| Formula | Space group | measured | Theory | Remark | Result |
|---|---|---|---|---|---|
| NbB2 | P63/mmc | NbB2 (P6/mmm): Debye temperature 720 K (300 K) | HSE06 | doubtful | VRH shear modulus G 243.0 GPa; C12 124.8 GPa; Hill-averaged Poisson ratio 0.170; longitudinal acoustic velocity (polycrystalline average) 9.689 km s⁻¹; isotropic aggregate V_S 6.109 km s⁻¹; θ_D from the mean sound velocity 937.4 K |
| PdPtTiMg | F-43m | - | EAM (force field) | - | VRH shear modulus G 32.46 GPa; modulus of elasticity (Hill average) 90.98 GPa; C11 163.5 GPa; C12 148.6 GPa; C44 76.23 GPa; Hill-averaged Poisson ratio 0.401 |
| Sc2SeTe2 | R-3m | - | optPBE-vdW | - | VRH shear modulus G 17.98 GPa; modulus of elasticity (Hill average) 44.15 GPa; C11 77.43 GPa; C12 18.06 GPa; C13 9.50 GPa |
| Ba2TiPtO6 | Fm-3m | - | PBEsol | - | VRH shear modulus G 95.94 GPa; modulus of elasticity (Hill average) 244.7 GPa; C11 314.6 GPa; C12 115.1 GPa; C44 93.49 GPa |
| Sc2YO3 | P-3m1 | - | MACE-MPA-0 (machine-learned potential) | - | VRH shear modulus G 88.43 GPa; modulus of elasticity (Hill average) 227.5 GPa; C11 325.5 GPa; C12 125.0 GPa; C13 120.8 GPa; C33 233.9 GPa |
| HfSnSSe3 | P3m1 | - | PET-OMat-S+D3(BJ) (machine-learned potential) | - | VRH shear modulus G 24.65 GPa; modulus of elasticity (Hill average) 60.94 GPa; C11 121.0 GPa; C12 32.09 GPa; C13 12.53 GPa; C33 42.09 GPa |
| ordered Cd0.5Hg0.5S0.25Se0.75 | P3m1 | - | PBEsol | - | VRH shear modulus G 14.49 GPa; modulus of elasticity (Hill average) 39.85 GPa; C11 73.48 GPa; C12 46.26 GPa; C13 39.08 GPa; C33 84.44 GPa |
| BiPd4P | Cm | - | PET-MAD-S 1.6 (machine-learned potential) | - | VRH shear modulus G 18.03 GPa; modulus of elasticity (Hill average) 51.41 GPa; maximum phonon frequency at Γ (simulation cell) 327.4 cm-1; Hill-averaged Poisson ratio 0.426; longitudinal acoustic velocity (polycrystalline average) 3.616 km s⁻¹; isotropic aggregate V_S 1.299 km s⁻¹ |
| SrPb3Cu2O4F4 | Amm2 | - | SevenNet-l3i5 (machine-learned potential) | - | VRH shear modulus G 28.09 GPa; modulus of elasticity (Hill average) 74.01 GPa; maximum phonon frequency at Γ (simulation cell) 380.7 cm-1; energy of mixing ΔE_mix (reference states: Sr2CuO2F2 and Pb2CuO2F2, both in space group I4/mmm) -6.383 meV atom⁻¹; Hill-averaged Poisson ratio 0.317; longitudinal acoustic velocity (polycrystalline average) 3.743 km s⁻¹ |
| Ga2AlPSb2 | I-4m2 | - | SevenNet-l3i5 (machine-learned potential) | - | VRH shear modulus G 26.41 GPa; modulus of elasticity (Hill average) 68.75 GPa; C11 94.32 GPa; C12 34.31 GPa; C13 44.96 GPa; C33 82.69 GPa |
| Sc4GaPS2 | P2/m | - | PET-OMat-S (machine-learned potential) | - | VRH shear modulus G 46.09 GPa; modulus of elasticity (Hill average) 117.5 GPa; Hill-averaged Poisson ratio 0.274; longitudinal acoustic velocity (polycrystalline average) 6.250 km s⁻¹; isotropic aggregate V_S 3.486 km s⁻¹; θ_D from the mean sound velocity 434.1 K |
| PtIrMo | I4mm | - | PET-OMAD-S (machine-learned potential) | - | VRH shear modulus G 134.8 GPa; modulus of elasticity (Hill average) 349.9 GPa; C11 509.5 GPa; C12 119.1 GPa; C13 222.7 GPa; C33 447.4 GPa |